According to r²SCAN, Hf4SbN3 (P6_3/mmc, hexagonal) has a total spin moment per formula unit of 0.00 μB.

According to r²SCAN, barium strontium zirconium selenide (BaSr3Zr4Se12) (Pm, monoclinic) has a total spin moment per formula unit of 0.00 μB.

According to r2SCAN+rVV10, erbium niobium nitride (ErNbN2) (P6_3/mmc, hexagonal) (remark: 4f moments left out) has a total spin moment per formula unit of 0.00 μB.

At the r²SCAN level, yttrium gold silicide (YAu4Si2) (Cmmm, orthorhombic) shows a total spin moment per formula unit of 0.00 μB.

According to PBEsol, SmMg3Bi (P4/nmm) (remark: 4f moments left out) has a total spin moment per formula unit of 0.00 μB.

At the r²SCAN level, radium strontium uranium oxide (Ra2SrUO6) (I4/m, tetragonal) shows a total spin moment per formula unit of 0.00 μB.

According to r²SCAN, intermetallic CrRu (Pm-3m, cubic) (remark: other calculations of this phase find no net moment) has a total spin moment per formula unit of 2.14 μB.

At the r2SCAN+rVV10 level, thallium gold chloride (TlAuCl2) (Pnma, orthorhombic) shows a total spin moment per formula unit of 0.00 μB.